Calculated properties

Nb2V3Mo in R-3m by SevenNet-0 (machine-learned potential) → unit cell volume (hexagonal axes) 282.3 Å³, number of atoms in the cell 18
Co2Ni3RuP3 in Amm2 by r²SCAN → unit cell volume 201.4 Å³, number of atoms in the cell 18, volume per atom 11.19 Å³
Rb2TlKH4 in Cmmm by rev-vdW-DF2 → unit cell volume (16 atoms) 364.8 Å³
KNi2Se2 in I4/mmm by AM05 → unit cell volume 195.5 Å³, number of formula units Z 2
Fe2As2SbP in C2/m by r²SCAN → unit cell volume 372.8 Å³, number of formula units Z 4
BaNd2ZnO5 in I4/mcm by LDA → unit cell volume 503.3 Å³, number of formula units Z 4
ScInN2 in P-3m1 by MACE-MPA-0 (machine-learned potential) → unit cell volume 147.4 Å³, number of formula units Z 3
WMnBe in Cmcm by r²SCAN → unit cell volume (Z = 8) 284.4 Å³
Ag2Zn2AlGaTe6 in P1 by HSE06 → unit cell volume 363.4 Å³, number of atoms in the cell 12
WMnRh6 in P4/mmm by GGA-PBEsol → unit cell volume 108.9 Å³, number of formula units Z 1
Mo2IrB6 in Cmcm by r²SCAN → unit cell volume 335.2 Å³, number of atoms in the cell 36, volume per atom 9.310 Å³
B2 AlRu in Pm-3m by PBE+rVV10L → unit cell volume 26.92 Å³, number of atoms in the cell 2